First-principles data

Task: estimate the SevenNet-0 (machine-learned potential) result for lithium aluminum diselenide (LiAlSe2) (R3m).
Answer: volume of the unit cell (hexagonal axes) 283.7 Å³ and number of atoms in the cell 12

Q: What does PET-MAD-S 1.6 (machine-learned potential) give for molybdenum(VI) sulfide (MoS3) (Imma)?
A: The unit cell volume is 304.6 Å³ and the number of formula units Z is 4.

Task: estimate the HISS result for CuAuAg7 (P312).
Answer: cell volume V 154.0 Å³ and number of atoms in the cell 9

Q: What does r²SCAN give for Os2Re2EuB4 (P-4)?
A: The unit-cell volume (Z = 2) is 231.1 Å³.